At the r2SCAN+rVV10 with HSE06 band edges level, germanium on the magnesium site (Ge(Mg)) in MgCu2GeTe4 (I-42m) (remark: further charges may be stable) shows a unpaired electrons (charge +2) of 0.00, a unpaired electrons (charge +1) of 1 and a unpaired electrons (charge 0) of 0.00.

At the GFN1-xTB (tight binding) level, V2Ti5HfN4 (Pm) shows a shear modulus (Hill average) of 84.14 GPa, a Young's modulus (Hill average) of 219.4 GPa and a Poisson's ratio (Hill average) of 0.304.

At the r2SCAN+rVV10 level, PaTl2Br4F2 (C2/m) shows a net magnetic moment of 0.11 μB per atom.

At the DFT-r2SCAN level, HfLaN2 (R-3m) shows a net magnetic moment of 0.00 μB per atom.

At the DFT-r2SCAN level, BiZnCa2N (P4/mmm) shows a states at the Fermi level per eV per atom of its element (Ca 3d) of 0.067, a states at the Fermi level per eV per atom of its element (Zn 3d) of 0.003, a states at the Fermi level per eV per atom of its element (Bi 6s) of 0.003, a states at the Fermi level per eV per atom of its element (Bi 6p) of 0.25 and a states at the Fermi level per eV per atom of its element (N 2p) of 0.021.

At the r2SCAN+rVV10 and r2SCAN level, CuC6N2H4SCl (Ima2) shows a strongest Raman line of 102 cm-1, a strongest Raman line percent of area of 14, a strongest Raman line efficiency of 2700 ×10⁻⁹ per cm per sr, a total Raman efficiency of 20000 ×10⁻⁹ per cm per sr and a mean electronic permittivity of 4.53.

As measured, As (grey α, R-3m) has a density of 5.778 g/cm³ (298 K). At the DFT-r2SCAN level, As (Pm-3m) shows a density of 6.241 g/cm³, a mean distance to the nearest neighbour of 2.711 Å, a lattice constant a of 2.711 Å and a mean distance from the As site to its 6 nearest neighbours of 2.711 Å.

At the r2SCAN+rVV10 level, Ga6GeTe10 (C2) shows an electrons per atom (filled shells, Te 5s) of 1.7, a band centre from the valence band top (filled shells, Te 5s) of -10.88 eV, an electrons per atom (filled shells, Te 5p) of 4.2 and a band centre from the valence band top (filled shells, Te 5p) of -2.51 eV.

According to DFT-PBEsol, Ni5Co3 (I-4m2) (on the lattice of Rh3Ni5) has an elastic constant C13 of 90.90 GPa, an elastic constant C33 of 192.4 GPa, an elastic constant C44 of 103.0 GPa, a largest spin moment on one atom of 1.832 μB, a Poisson's ratio (Hill average) of 0.244 and a longitudinal speed of sound in a polycrystal of 5.276 km/s.

At the DFT-r2SCAN level, ZnRh4MgSc2 (R-3m) shows an interband ε2 (3 eV) of 9.4 and an interband ε2 (5 eV) of 12.

According to r2SCAN+U, Ta2NiZn2O8 (C2/c) has a shear modulus of 58.4 GPa, a Young's modulus of 156 GPa, a Poisson ratio of 0.33, a density of 7.83 g/cm³, a hydrostatic bulk modulus of 153 GPa and a universal anisotropy index of 0.63.

According to DFT-r2SCAN, Zn4PdY (Cmcm) has a unscreened plasma energy of free electrons of 4.97 eV, a least unscreened plasma energy over polarisations of 4.18 eV, a lowest plasmon of 12.99 eV, a plasmonic quality −ε1/ε2 at 633 nm of 1.1, a sunlight absorbed by an opaque piece of 27 % and a daylight through a 10 nm film of 31 %.

When FeSi (P213) is measured, the band gap is 0.04 eV (approximate, correlated semiconductor, low-temperature gap). At the DFT-HSE06 level, epsilon-FeSi (P2_13) shows a calculated widest gap near the Fermi level of 1.470 eV and a calculated gap between filled and empty levels of 1.470 eV.

At the DD-PBE0 level, MgZnK2F6 (Fm-3m) (on the lattice of MgZnTl2F6) shows a calculated band gap of 11.48 eV.

According to r2SCAN+rVV10 with HSE06 band edges, S vacancy in Ag2HgGeTe3S (Cm) (in the growth that favours it most) (remark: further charges may be stable) has a formation energy with Fermi level in mid gap of 1.13 eV.

According to r2SCAN50, Sc2AsPSe6Te2 (P1) has a calculated smallest direct gap of 3.232 eV.